Computed values

Calculations on the (110) face of tetragonal AuGaZn4 (#123) (4.8 Å slab) with HISS (remark: doubtful) yield a density of states within about 0.2 eV of the Fermi level of 0.332 states/eV per atom.
With r2SCAN meta-GGA, we obtain for the (110) face of tetragonal AgTh2 (#140) (top layer Th, then 2 Ag and, on the other side, top layer 2 Th, then Th) a mean surface energy of 1.30 J/m² and a mean tensile surface stress averaged over directions of 1.0 N/m.
With r2SCAN meta-GGA, we obtain for monoclinic C5MgSc8 (#12) an elastic constant (C44) of 36.1 GPa, an elastic constant (C55) of 37.1 GPa, an elastic constant (C66) of 57.3 GPa, an elastic constant (C15) of -2.5 GPa, an elastic constant (C25) of 10.9 GPa and an elastic constant (C35) of 11.1 GPa.
Calculations on trigonal CuO (#156) with PET-OMat-S (machine-learned potential) yield a lowest optical phonon at the zone centre (negative if imaginary) of 31.90 cm⁻¹.
With r2SCAN meta-GGA, we obtain for the (011) face of orthorhombic Nb4Si5V2 (#72) (top layer NbVSi, then Nb) an outer atoms move out from slab middle (Si) of 0.05 Å, an outer atoms move out from slab middle (Nb) of -0.20 Å and an outer atoms move out from slab middle (V) of -0.17 Å.
With r2SCAN meta-GGA, we obtain for monoclinic Co4FeGa (#12) a states at the Fermi level per eV per atom of its element (Fe 3d) of 0.23, a states at the Fermi level per eV per atom of its element (Co 3d) of 0.81, a states at the Fermi level per eV per atom of its element (Ga 4s) of 0.049 and a states at the Fermi level per eV per atom of its element (Ga 4p) of 0.22.
Calculations on Ba2NpHfO6 (C2/m) with HSE06 hybrid DFT yield a calculated least direct gap of 3.74 eV.
Calculations on monoclinic C6H4N3NaO3S (#14) with r2SCAN meta-GGA yield a r2SCAN gap without the coupling of 3.57 eV.
Calculations on interstitial Mn in cubic Y2O3 (Ia-3) (in the growth that favours it most) with r2SCAN with HSE06 band edges yield a formation energy with Fermi level at valence band top (charge -1) of 9.59 eV, a formation energy with Fermi level at valence band top (charge -2) of 15.27 eV and a formation energy with Fermi level at valence band top (charge -3) of 20.91 eV.
With PBE0, we obtain for F on O's site next to a vacancy of In in bixbyite In2O3 (Ia-3) (remark: the host may rearrange around F_O–v_In(+1)) a transition level above valence band (+1/-2) of 2.19 eV.
Calculations on a Ge substitutional on B in triclinic B2Mg2O5 (2i site at (0.16, 0.12, 0.83)) with r2SCAN with HSE06 band edges (remark: further charges may be stable) yield an emission width at 300 K (hole capture at charge 0) of 0.90 eV.
With r2SCAN+rVV10, we obtain for monoclinic C4I2O4Ru (#15) a nearest neighbours (C–O) of 1.13 Å, a nearest neighbours (Ru–C) of 1.91 Å and a nearest neighbours (Ru–I) of 2.76 Å.
Calculations on ZnGa2Te2Se2 (C2) with PBEsol+U+D3(BJ)-ATM yield a volume of 26 Å³ per atom.
Calculations on trigonal AlCu3Ga2Te6 (#157) with PET-MAD-S 1.6 (machine-learned potential) yield a volume of 28 Å³ per atom.
Calculations on monoclinic BiPmRb2S4 (#10) with HSE06 hybrid DFT (remark: 4f levels left out) yield a calculated band gap of 2.7 eV.
Calculations on Bi4Te3 (10-14) (R-3m) covered by SrAgP (0001) (P63/mmc) with r2SCAN+rVV10 yield a work of separation of 1.32 J/m², a shortest distance across of 2.65 Å and an interface dipole of 0.16 eV.
Calculations on an O substitutional on S in antifluorite Na2S (#225) (under the most favorable growth conditions for the defect) with r2SCAN with HSE06 band edges yield a formation energy with Fermi level at valence band top (charge +2) of -0.10 eV, a formation energy with Fermi level at valence band top (charge +1) of -0.21 eV and a formation energy with Fermi level at valence band top (charge 0) of 0.62 eV.
Calculations on a F substitutional on O in monoclinic Ge2K2O7Zr (#15) (on the 8f position with (x, y, z) = (0.13, 0.06, 0.46)) with HSE06 hybrid DFT yield a transition level above valence band (+1/-1) of 4.27 eV and a transition level below conduction band (+1/-1) of 1.67 eV.
With HSE06 + spin-orbit coupling, we obtain for orthorhombic CuInS4Ti (#74) a undoped conductivity over relaxation time (a, 300 K) of 4e-05 ×10¹⁸ per Ω m s, a undoped conductivity over relaxation time (a, 600 K) of 0.029 ×10¹⁸ per Ω m s, a undoped conductivity over relaxation time (a, 900 K) of 0.36 ×10¹⁸ per Ω m s, a undoped conductivity over relaxation time (b, 300 K) of 1.3e-05 ×10¹⁸ per Ω m s, a undoped conductivity over relaxation time (b, 600 K) of 0.012 ×10¹⁸ per Ω m s and a undoped conductivity over relaxation time (b, 900 K) of 0.18 ×10¹⁸ per Ω m s.
Calculations on Cu2GeTe2 (C2/c) with r2SCAN+rVV10 yield a states at the Fermi level per eV per atom of its element (Cu 3d) of 0.007, a states at the Fermi level per eV per atom of its element (Ge 4s) of 0.00, a states at the Fermi level per eV per atom of its element (Ge 4p) of 0.012, a states at the Fermi level per eV per atom of its element (Te 5s) of 0.001 and a states at the Fermi level per eV per atom of its element (Te 5p) of 0.019.
Calculations on triclinic Cl8O3P2Sn (#2) with r2SCAN+rVV10 shifted to the HSE06 gap yield an onset of direct absorption at 1 per μm of 4.87 eV, a calculated onset above band gap of 0.13 eV, an onset of direct absorption at 10 per μm of 5.65 eV, a direct absorption at 589 nm of 0.00 per μm and an efficiency of an ideal solar cell 0.5 μm thick by direct absorption of 0.0 %.
With r2SCAN meta-GGA, we obtain for a neutral Ag vacancy defect in monoclinic AgCl3Mg (#11) (40-atom cell, chemical potentials of the pure elements) a formation energy of 1.4 eV.
Calculations on a random solid solution of Pb0.867Ag0.133Te (#225) with r2SCAN+rVV10 yield a volume of 33 Å³ per atom.
Calculations on rhombohedral B6H3LuO12 (#161) with r2SCAN meta-GGA yield a hole mass (in the ab plane) of 11 m_e and a hole mass (along c) of 7.5 m_e.
Calculations on Cu5ZnGa2 (I4/mmm) with r2SCAN meta-GGA yield an electrons per atom (filled shells, Ga 4p) of 2.9 and a band centre from the Fermi level (filled shells, Ga 4p) of -4.17 eV.
With r2SCAN + spin-orbit coupling, we obtain for BaZnSi (P63/mmc) (remark: The undoped crystal's own electrons and holes change the coefficient by 10 μV/K or more up to 10²¹ per cm³ at 300 K, up to 10²¹ at 600 K and up to 10²¹ at 900 K, and the second set's often at heavier doping and lower temperature too. Those values, of which some even have their sign reversed, hang on the overlap, and on giving electrons and holes the same relaxation time. r2SCAN can close a real gap. HSE06 gives these bands no gap) a undoped carriers of each sign (300 K) of 6.9e+20 per cm³, a undoped carriers of each sign (600 K) of 7.4e+20 per cm³ and a undoped carriers of each sign (900 K) of 8.4e+20 per cm³.
Calculations on SmCr2B6 (Immm) with r2SCAN meta-GGA yield a largest spin moment within a sphere without 4f moments of 1.05 μB.
With r2SCAN + spin-orbit coupling, we obtain for La5GaSe8 (I-4) a undoped Seebeck coefficient (900 K) of 153 μV/K.
Calculations on ScPd3 (100) (Pm-3m) covered by NdTe (100) (Fm-3m) with r2SCAN+rVV10 yield a work of separation of 2.35 J/m², a shortest distance across of 2.58 Å and a contact potential of -1.47 eV.
With HSE06 hybrid DFT, we obtain for monoclinic Cl2Nb2O7Pr2 (#12) (remark: 4f levels left out) a calculated band gap of 4.0 eV.
With DFT (PBEsol), we obtain for a sheet of CaO4Cl2 an electron affinity of 2.0 eV.
With r2SCAN meta-GGA, we obtain for monoclinic KNdO12P4 (#15) an elastic constant (C44) of 27.6 GPa, an elastic constant (C55) of 28.6 GPa, an elastic constant (C66) of 23.8 GPa, an elastic constant (C15) of -2.2 GPa, an elastic constant (C25) of 3.6 GPa and an elastic constant (C35) of -0.7 GPa.